With r2SCAN+rVV10, we obtain for Cs2TlBr3 (space group C2/m) a nearest neighbours (Tl–Br) of 3.37 Å and a nearest neighbours (Cs–Br) of 3.50 Å.
Calculations on YPd3 (space group I4/mmm) with r2SCAN yield a nearest neighbours (Pd–Pd) of 2.89 Å and a nearest neighbours (Y–Pd) of 2.89 Å.
With r2SCAN, we obtain for Ag3Au13 (space group Amm2) a nearest neighbours (Ag–Au) of 2.90 Å and a nearest neighbours (Au–Au) of 2.90 Å.
Calculations on Cs3CaCd2Br9 (space group P-3m1) with r2SCAN+rVV10 yield a nearest neighbours (Cd–Br) of 2.74 Å, a nearest neighbours (Ca–Br) of 2.83 Å and a nearest neighbours (Cs–Br) of 3.90 Å.
Calculations on C21H19N3O4 (space group P1) with r2SCAN+rVV10 yield a nearest neighbours (H–N) of 1.01 Å, a nearest neighbours (C–H) of 1.08 Å, a nearest neighbours (C–O) of 1.23 Å, a nearest neighbours (C–N) of 1.33 Å and a nearest neighbours (C–C) of 1.38 Å.
With r2SCAN, we obtain for Zr4CuSi4 (space group C2/m) a nearest neighbours (Cu–Si) of 2.38 Å, a nearest neighbours (Si–Si) of 2.42 Å and a nearest neighbours (Zr–Si) of 2.73 Å.
With r2SCAN+U, we obtain for Na2PuSnCl8 (space group P2/m) a nearest neighbours (Sn–Cl) of 2.57 Å, a nearest neighbours (Pu–Cl) of 2.66 Å and a nearest neighbours (Na–Cl) of 2.74 Å.
With r2SCAN+U+rVV10, we obtain for ScVO2Br2 (space group Pmm2) a nearest neighbours (V–O) of 2.01 Å, a nearest neighbours (Sc–O) of 2.03 Å, a nearest neighbours (V–Br) of 2.53 Å and a nearest neighbours (Sc–Br) of 2.65 Å.